Ga₂(HPO₃)₃ (gallium phosphite) (space group P6₃/m) / DFT (r2SCAN) / mean on site force constant (Ga): 295 N/m / mean on site force constant (H): 162 N/m / mean on site force constant (P): 992 N/m / mean on site force constant (O): 369 N/m
Rh₃Te₂ (space group Cmcm) / DFT (r2SCAN) / mean on site force constant (Rh): 115 N/m / mean on site force constant (Te): 156 N/m
Al₄Ba₃O₉ (space group P-1) / DFT (r2SCAN) / mean on site force constant (Ba): 106 N/m / mean on site force constant (Al): 454 N/m / mean on site force constant (O): 239 N/m
Ba4Sn3O10 (space group I4/mmm) / DFT (r2SCAN) / mean on site force constant (Ba): 110 N/m / mean on site force constant (Sn): 406 N/m / mean on site force constant (O): 157 N/m
Al₉Co₂Sr (space group P6/mmm) / DFT (r2SCAN) / mean on site force constant (Sr): 43 N/m / mean on site force constant (Co): 232 N/m / mean on site force constant (Al): 127 N/m
GeAsP (space group C2) / r2SCAN+rVV10 / mean on site force constant (Ge): 207 N/m / mean on site force constant (As): 154 N/m / mean on site force constant (P): 168 N/m
Te (tellurium) (space group R-3) / r2SCAN+rVV10 / mean on site force constant (Te): 68 N/m
BeCs₂Te₂ (space group Ibam) / r2SCAN+rVV10 / mean on site force constant (Cs): 28 N/m / mean on site force constant (Be): 72 N/m / mean on site force constant (Te): 72 N/m
La₆Sb₄O₁₂Se₃ (space group Fd-3m) / DFT (r2SCAN) / mean on site force constant (La): 171 N/m / mean on site force constant (Sb): 273 N/m / mean on site force constant (O): 159 N/m / mean on site force constant (Se): 56 N/m
ordered SrTe₀.₇₅Se₀.₂₅ (space group P2/c) / r2SCAN+rVV10 / mean on site force constant (Sr): 66 N/m / mean on site force constant (Te): 72 N/m / mean on site force constant (Se): 59 N/m
CoHfAs (space group Pnma) / DFT (r2SCAN) / mean on site force constant (Hf): 200 N/m / mean on site force constant (Co): 137 N/m / mean on site force constant (As): 232 N/m
Zn2WO4 (space group C2/c) / r2SCAN+U / mean on site force constant (Zn): 104 N/m / mean on site force constant (W): 781 N/m / mean on site force constant (O): 247 N/m
Li4SrN2 (space group I41/amd) / DFT (r2SCAN) / mean on site force constant (Li): 82 N/m / mean on site force constant (Sr): 110 N/m / mean on site force constant (N): 129 N/m
Zr5Ga3 (space group P63/mcm) / DFT (r2SCAN) / mean on site force constant (Zr): 122 N/m / mean on site force constant (Ga): 120 N/m
Ba3NiIr2O9 (space group P63/mmc) / r2SCAN+U / mean on site force constant (Ba): 82 N/m / mean on site force constant (Ni): 142 N/m / mean on site force constant (Ir): 617 N/m / mean on site force constant (O): 159 N/m
Ba2PtSe (space group R-3m) / r2SCAN+rVV10 / mean on site force constant (Ba): 61 N/m / mean on site force constant (Pt): 40 N/m / mean on site force constant (Se): 61 N/m
SrGa2P2 (space group P63/mmc) / DFT (r2SCAN) / mean on site force constant (Sr): 87 N/m / mean on site force constant (Ga): 132 N/m / mean on site force constant (P): 141 N/m
CdLuCsTe₃ (space group Cmcm) / r2SCAN+rVV10 / mean on site force constant (Cs): 24 N/m / mean on site force constant (Lu): 84 N/m / mean on site force constant (Cd): 87 N/m / mean on site force constant (Te): 84 N/m
TiLuO₃ perovskite / r2SCAN+U / mean on site force constant (Lu): 215 N/m / mean on site force constant (Ti): 306 N/m / mean on site force constant (O): 180 N/m
Ba4TeSe3 (space group Pmmm) / r2SCAN+rVV10 / mean on site force constant (Ba): 65 N/m / mean on site force constant (Te): 71 N/m / mean on site force constant (Se): 53 N/m
Hf₂Ag₃F₁₄ (space group P-1) / DFT (r2SCAN) / mean on site force constant (Ag): 211 N/m / mean on site force constant (Hf): 450 N/m / mean on site force constant (F): 120 N/m
ZrCr₂S₄ (space group C2/m) / DFT (r2SCAN) / mean on site force constant (Cr): 144 N/m / mean on site force constant (Zr): 143 N/m / mean on site force constant (S): 126 N/m
PbNiSe₂O₆ (space group Cmc2₁) / r2SCAN+U / mean on site force constant (Pb): 76 N/m / mean on site force constant (Ni): 175 N/m / mean on site force constant (Se): 535 N/m / mean on site force constant (O): 214 N/m
PtRb₂C₂ (space group P-3m1) / DFT (r2SCAN) / mean on site force constant (Rb): 30 N/m / mean on site force constant (Pt): 218 N/m / mean on site force constant (C): 508 N/m
GeP (germanium phosphide) (space group R-3m) / r2SCAN+rVV10 / mean on site force constant (Ge): 217 N/m / mean on site force constant (P): 175 N/m
LiRb₂PO₄ (space group Cmc2₁) / DFT (r2SCAN) / mean on site force constant (Rb): 43 N/m / mean on site force constant (Li): 90 N/m / mean on site force constant (P): 1000 N/m / mean on site force constant (O): 305 N/m
BaRhGe3 (space group I4mm) / DFT (r2SCAN) / mean on site force constant (Ba): 97 N/m / mean on site force constant (Rh): 150 N/m / mean on site force constant (Ge): 90 N/m
Sn₂CaN₂ (space group R-3m) / r2SCAN+rVV10 / mean on site force constant (Ca): 144 N/m / mean on site force constant (Sn): 136 N/m / mean on site force constant (N): 146 N/m
Rb3Mn2Br2Cl5 (space group I4/mmm) / r2SCAN+U+rVV10 / mean on site force constant (Rb): 25 N/m / mean on site force constant (Mn): 84 N/m / mean on site force constant (Br): 39 N/m / mean on site force constant (Cl): 55 N/m
tau-boride Co₂₀Ti₃B₆ / DFT (r2SCAN) / mean on site force constant (Ti): 146 N/m / mean on site force constant (Co): 205 N/m / mean on site force constant (B): 172 N/m
half-Heusler SnPtMn / DFT (r2SCAN) / mean on site force constant (Mn): 88 N/m / mean on site force constant (Pt): 159 N/m / mean on site force constant (Sn): 136 N/m